- Mg2GaSbO6 in R3: r2SCAN E_f -2.3 eV per atom
- YSe in P63/mmc: r2SCAN E_f -1.9 eV per atom